First-principles data

r2SCAN+U and HSE06 run on WOF3 (#19) finished: largest shear thickness coupling k2 = 0.3 %, largest clamped film e31f = 0.11 C/m², largest harvesting figure = 0.13 GPa
r2SCAN+U and HSE06 run on Gd3FeO6 (#36) finished: largest shear thickness coupling k2 = 0.9 %, largest clamped film e31f = 0.28 C/m², largest harvesting figure = 0.57 GPa
r2SCAN run on Sr2InGaO5 (#36) finished: largest shear thickness coupling k2 = 4.3 %, largest clamped film e31f = 0.69 C/m², largest harvesting figure = 3.9 GPa
r2SCAN run on SnB2O3F2 (#157) finished: largest shear thickness coupling k2 = 13.5 %, largest clamped film e31f = 0.47 C/m², largest harvesting figure = 2.1 GPa
r2SCAN run on HfSnO4 (I41md) finished: largest shear thickness coupling k2 = 0.0 %, largest clamped film e31f = 0.06 C/m², largest harvesting figure = 0.03 GPa
r2SCAN run on langasite-type Ba3Ga3TaSi2O14 finished: largest shear thickness coupling k2 = 4.8 %, largest clamped film e31f = 0.67 C/m², largest harvesting figure = 4.4 GPa
r2SCAN+rVV10 and r2SCAN run on MgZn3Te4 (#121) finished: largest shear thickness coupling k2 = 0.0 %, largest clamped film e31f = 0.01 C/m², largest harvesting figure = 0 GPa
r2SCAN run on ScNiAs (#216) finished: largest shear thickness coupling k2 = 1.1 %, largest clamped film e31f = 0.41 C/m², largest harvesting figure = 0.97 GPa
r2SCAN run on Mg4P6N12Te (#217) finished: largest shear thickness coupling k2 = 1.9 %, largest clamped film e31f = 0.35 C/m², largest harvesting figure = 1.8 GPa